Compound, Space group, Method, Remark, Total spin moment per formula unit [μB]
orthorhombic HfMnAl, "Amm2, No. 38", r²SCAN, -, 1.01
hexagonal K2ZrH6, "P-62m, No. 189", r2SCAN+rVV10, -, 0.00
hexagonal BaSrNi2O6, "P-6m2, No. 187", r2SCAN+U, -, 0.00
tetragonal Rb2K8O5, "I4/m, No. 87", r²SCAN, -, 0.00
monoclinic AgCoI4, "C2, No. 5", HSE06, -, 0.00
tetragonal CoPt2, "I4/mmm, No. 139", PBEsol, -, 2.59
ilmenite NiTiO3, "R-3, No. 148", BLYP, not the ground state, 2.0
monoclinic Y2Sc3Pt2, "C2/c, No. 15", r²SCAN, -, 0.00
monoclinic RbSm(CO3)2, "C2/c, No. 15", r2SCAN+rVV10, 4f moments left out, 0.00
PuIn3, Pm-3m, r²SCAN, -, 0.00
rhombohedral CeYb3ThO5, "R3m, No. 160", r2SCAN+U, the magnetic order is undecided, 0.27
CuZnGeO4, Imma, HSE06, the magnetic order is undecided, 1.00